First-principles data

| crystal | space group | method | result |
|---|---|---|---|
| C8H6AgF6N4P | Fdd2, no. 43 | r²SCAN+rVV10 | n-type DOS effective mass 6.7 m0; effective density of states for electrons at room temperature 4.3e+20 cm^-3; energy separation between the two lowest conduction bands 0.07 eV; valence-band hole effective mass 6.6 m0; valence-band density-of-states effective mass 11 m0; hole effective density of states (Nv) at room temperature 9.3e+20 cm^-3 |
| Ca5Mg2Zn2Ga | P4/mbm, no. 127 | DFT (r2SCAN) | Ca 3d partial density of states at the Fermi level per eV per Ca atom 0.67; Zn 3d partial density of states at the Fermi level per eV per Zn atom 0.004; Ga 4s partial density of states at the Fermi level per eV per Ga atom 0.031; Ga 4p partial density of states at the Fermi level per eV per Ga atom 0.79 |